Simulation summary

V2C in P-3m1 | r2SCAN | directionally averaged linear thermal expansion coefficient α$_{L}$ at 100 K 1.8 ppm/°C | directionally averaged linear thermal expansion coefficient α$_{L}$ at 200 K 4.2 ppm/°C | directionally averaged linear thermal expansion coefficient α$_{L}$ at 300 K 5.4 ppm/°C | directionally averaged linear thermal expansion coefficient α$_{L}$ at 400 K 6.1 ppm/°C | directionally averaged linear thermal expansion coefficient α$_{L}$ at 500 K 6.4 ppm/°C | directionally averaged linear thermal expansion coefficient α$_{L}$ at 700 K 6.9 ppm/°C
L12 Cu$_{3}$Ag | r2SCAN | directionally averaged linear thermal expansion coefficient α$_{L}$ at 100 K 12.2 ppm/°C | directionally averaged linear thermal expansion coefficient α$_{L}$ at 200 K 16.0 ppm/°C | directionally averaged linear thermal expansion coefficient α$_{L}$ at 300 K 16.9 ppm/°C | directionally averaged linear thermal expansion coefficient α$_{L}$ at 400 K 17.3 ppm/°C | directionally averaged linear thermal expansion coefficient α$_{L}$ at 500 K 17.5 ppm/°C | directionally averaged linear thermal expansion coefficient α$_{L}$ at 700 K 17.6 ppm/°C
FeB-type manganese monoboride in Pnma, no. 62 | r2SCAN | directionally averaged linear thermal expansion coefficient α$_{L}$ at 100 K 1.9 ppm/°C | directionally averaged linear thermal expansion coefficient α$_{L}$ at 200 K 5.1 ppm/°C | directionally averaged linear thermal expansion coefficient α$_{L}$ at 300 K 7.1 ppm/°C | directionally averaged linear thermal expansion coefficient α$_{L}$ at 400 K 8.1 ppm/°C | directionally averaged linear thermal expansion coefficient α$_{L}$ at 500 K 8.7 ppm/°C | directionally averaged linear thermal expansion coefficient α$_{L}$ at 700 K 9.4 ppm/°C
TaPd in P4/nmm, no. 129 | r2SCAN | directionally averaged linear thermal expansion coefficient α$_{L}$ at 100 K 5.3 ppm/°C | directionally averaged linear thermal expansion coefficient α$_{L}$ at 200 K 6.9 ppm/°C | directionally averaged linear thermal expansion coefficient α$_{L}$ at 300 K 7.3 ppm/°C | directionally averaged linear thermal expansion coefficient α$_{L}$ at 400 K 7.4 ppm/°C | directionally averaged linear thermal expansion coefficient α$_{L}$ at 500 K 7.5 ppm/°C | directionally averaged linear thermal expansion coefficient α$_{L}$ at 700 K 7.6 ppm/°C
W$_{2}$SeS$_{3}$ in P$\bar{6}$m2, no. 187 | r2SCAN+rVV10 | directionally averaged linear thermal expansion coefficient α$_{L}$ at 1000 K 7.7 ppm/°C | directionally averaged linear thermal expansion coefficient α$_{L}$ at 1300 K 7.8 ppm/°C
niobium digermanide in P6$_{2}$22, no. 180 | r2SCAN | directionally averaged linear thermal expansion coefficient α$_{L}$ at 100 K 6.2 ppm/°C | directionally averaged linear thermal expansion coefficient α$_{L}$ at 200 K 9.0 ppm/°C | directionally averaged linear thermal expansion coefficient α$_{L}$ at 300 K 9.8 ppm/°C | directionally averaged linear thermal expansion coefficient α$_{L}$ at 400 K 10.0 ppm/°C | directionally averaged linear thermal expansion coefficient α$_{L}$ at 500 K 10.2 ppm/°C | directionally averaged linear thermal expansion coefficient α$_{L}$ at 700 K 10.3 ppm/°C
β-MoB2 in R-3m | r2SCAN | directionally averaged linear thermal expansion coefficient α$_{L}$ at 1000 K 7.2 ppm/°C | directionally averaged linear thermal expansion coefficient α$_{L}$ at 1300 K 7.3 ppm/°C
1T-zirconium(IV) selenide in P$\bar{3}$m1, no. 164 | r2SCAN+rVV10 | directionally averaged linear thermal expansion coefficient α$_{L}$ at 100 K 11.3 ppm/°C | directionally averaged linear thermal expansion coefficient α$_{L}$ at 200 K 13.6 ppm/°C | directionally averaged linear thermal expansion coefficient α$_{L}$ at 300 K 14.1 ppm/°C | directionally averaged linear thermal expansion coefficient α$_{L}$ at 400 K 14.3 ppm/°C | directionally averaged linear thermal expansion coefficient α$_{L}$ at 500 K 14.4 ppm/°C | directionally averaged linear thermal expansion coefficient α$_{L}$ at 700 K 14.5 ppm/°C
MgNiGe in Pnma | r2SCAN | directionally averaged linear thermal expansion coefficient α$_{L}$ at 1000 K 15.4 ppm/°C